First-principles data

Q: What does r²SCAN give for Ca2ScRhO6 (space group P2_1/c)?
A: The unsigned quadrupole coupling constant (QCC) of Sc is 3.78 MHz, the highest ν_NQR(Sc) is 0.804 MHz, the electric field gradient (EFG) Vzz at rhodium nuclei is 1.02 ×10²¹ V/m² and the ηQ(Rh) is 0.28.

Q: What does HSE give for the Ti_i defect in Zn2TiO4 (space group P4_322)?
A: The trap level Et − Ev (+4/+3) is 2.73 eV and the trap depth Ec − Et (+4/+3) is 1.43 eV.

Q: What does r²SCAN with spin–orbit coupling give for Zr5CoSb3 (space group P6_3/mcm)?
A: The μ_orb of Co (spins ∥ c) is 0.062 μ_B and the orbital magnetic moment of cobalt with spins along the a axis is 0.055 μ_B.

Task: estimate the r²SCAN result for K3VO4 (space group I-42m) ((001) in-plane biaxial strain of +2%).
Answer: lowest zone-center optical phonon frequency (negative if imaginary) 55.41 cm⁻¹, average electronic part of the relative permittivity 2.475, polarization-averaged long-wavelength refractive index 1.573 and extraordinary minus ordinary refractive index -0.007

Q: What does HSE give for CaMg2Al6O12 (space group P-6)?
A: The theoretical direct band gap is 5.15 eV and the theoretical band-gap energy (incl. SOC) is 5.12 eV.

Q: What does DD-RSH-CAM give for F on Se's site in Zn5SeS4 (space group I-4m2)?
A: The trap level Et − Ev (+1/-1) is 2.70 eV and the trap depth Ec − Et (+1/-1) is 1.01 eV.

Q: What does r²SCAN with spin–orbit coupling give for NaCa2VF8 (space group Cmmm)?
A: The μ_orb of V (spins ∥ c) is -0.047 μ_B.

Task: estimate the r²SCAN result for Ce3CuSnS7 (space group P6_3).
Answer: electron occupation of the 5d subshell per cerium atom 1.7, electron occupation of the 4f subshell per cerium atom 1.2, occupied Ce 4f band center relative to the valence band maximum -0.24 eV, electron occupation of the 3d subshell per copper atom 9.7, occupied Cu 3d band center relative to the valence band maximum -2.50 eV and electron occupation of the 5s subshell per tin atom 1.1